Simulation summary

At the PBE level, ordered Ge₀.₅Si₀.₅N in I4̄2d shows a unit cell volume (16 atoms) of 197.5 Å³.

According to LDA, Cu₂RuTi₃ in Pmmn has a unit cell volume of 163.7 Å³, a number of atoms in the cell of 12 and a volume per atom of 13.64 Å³.

At the r²SCAN level, AuK in Fm3̄m shows a unit cell volume (8 atoms) of 296.0 Å³.

According to r²SCAN, LiCm₇O₁₂ in R3̄ has a cell volume V (hexagonal axes, 60 atoms) of 875.4 Å³.

At the r²SCAN level, As₄PSe₃Y₈ in R3̄m shows a volume of the conventional unit cell (hexagonal axes) of 1160 Å³, a number of formula units Z of 3 and a volume per atom of 24.17 Å³.

According to PBEsol, SnGeSi2O8 in Cmm2 has a unit cell volume of 226.0 Å³ and a number of formula units Z of 2.

At the PET-OMat-S+D3(BJ) (machine-learned potential) level, IBrCl2 in Cm shows a volume of the conventional unit cell (8 atoms) of 272.3 Å³.

At the PET-OMat-S (machine-learned potential) level, Ca6ZrSe2S6 in Fm-3m shows a volume of the unit cell (60 atoms) of 1524 Å³.

According to r²SCAN, C₂GaMo₃ in P6₃/mmc has a unit cell volume of 149.0 Å³, a number of formula units Z of 2 and a volume per atom of 12.42 Å³.

At the PET-OMat-S (machine-learned potential) level, GeNi₃Pd₃Si₅ in P4mm shows a volume of the unit cell (12 atoms) of 159.6 Å³.

According to r²SCAN, AsAuBa₂ in Fm3̄m has a unit cell volume (16 atoms) of 508.8 Å³.

At the PW91 level, rock-salt CdTe shows a volume of the conventional unit cell of 227.1 Å³ and a number of atoms in the cell of 8.

At the HSE06 level, Ba₃Nb₂O₉Ti in P3̄m1 shows a cell volume (15 atoms) of 198.9 Å³.

At the PET-OMat-S (machine-learned potential) level, zinc-blende NV in F4̄3m (remark: not the ground state) shows a volume of the unit cell of 87.92 Å³ and a number of atoms in the cell of 8.

At the PBEsol level, Al₅Ni₄Ti in P4/mmm shows a unit-cell volume of 125.3 Å³ and a number of formula units Z of 1.

According to r²SCAN, Ba₆Ga₅Si₂Zn₅ in P6̄m2 has a unit cell volume of 505.1 Å³ and a number of formula units Z of 1.